DFT results

monoclinic MoCa₂O₅ in C2 / r2SCAN / unit cell volume: 240.5 Å³ / number of formula units Z: 2